[WC] IrCo, slab cut parallel to the (010) plane, about 8 Å thick ({0001} on the underlying hexagonal axes), with Pt for the outermost Co: density of states within about 0.2 eV of the Fermi energy = 1.285 states/eV per atom, spin polarisation in the vicinity of the Fermi level = -3.14 %, maximum local spin moment = 1.217 μ_B
[r²SCAN] Na2IrH5 (space group Pnma): m_e* (DOS) = 4.4 m0, 300 K effective density of conduction-band states N_C = 2.3e+20 cm⁻³, spacing of the two lowest CBs = 0.00 eV, hole effective mass = 15 m0, m_h* (DOS) = 17 m0, effective density of states in the valence band at 300 K = 1.7e+21 cm⁻³
[r²SCAN] La2RhAg (space group R-3m): Ag 4d orbital occupancy per atom = 9.8, DOS-weighted average of E − E_F over occupied Ag 4d states = -5.16 eV
[r²SCAN] BaPd2Ge (space group Pmmn): average QTAIM atomic volume of Ba = 28.4 Å3, average QTAIM atomic volume of Pd = 22.4 Å3, average QTAIM atomic volume of Ge = 21.4 Å3